Calculated properties

Within r2SCAN+SOC, Y3Zn2Ga [C2/m] is found to have a unit cell volume (12 atoms) of 272.3 Å³ and a volume per atom of 22.69 Å³.
Within PBEsol, InAlPAs [Pmm2] is found to have a unit cell volume of 95.99 Å³ and a number of formula units Z of 1.
Within PBEsol, orthorhombic ZrMo2O8 is found to have a unit cell volume of 395.0 Å³ and a number of formula units Z of 2.
Within SevenNet-0 (machine-learned potential), HfSnO4 [I-4m2] is found to have a unit cell volume (12 atoms) of 171.5 Å³.
ErTlSe2 [R-3m] was studied in MACE-MPA-0 (machine-learned potential), where its unit cell volume (hexagonal axes) equals 350.7 Å³, its number of formula units Z equals 3 and its volume per atom equals 29.23 Å³.
La2Pt4InCd3 [P-4m2] was studied in r²SCAN, where its unit cell volume (Z = 1) equals 223.3 Å³ and its volume per atom equals 22.33 Å³.
CaZn2 [Imma] was studied in r2SCAN+rVV10, where its unit cell volume equals 243.5 Å³ and its number of atoms in the cell equals 12.
MgZn5Se6 [P-62m] was studied in r²SCAN, where its unit cell volume (12 atoms) equals 277.6 Å³.